Computed values

Zn2Hg2SeTe3 (space group P-4m2) by GGA-PBEsol → volume of the conventional unit cell 237.0 Å³, number of formula units Z 1